With r²SCAN+rVV10, we obtain for TiCl3 (C2/m, monoclinic) a total spin moment per formula unit of 0.00 μB.